DFT results

r2SCAN gives AlCa2Zn (space group Fm-3m, #225) an electrons per atom (filled shells, Zn 3d) of 10, a band centre from the Fermi level (filled shells, Zn 3d) of -7.15 eV, an electrons per atom (filled shells, Al 3p) of 3.4 and a band centre from the Fermi level (filled shells, Al 3p) of -1.15 eV.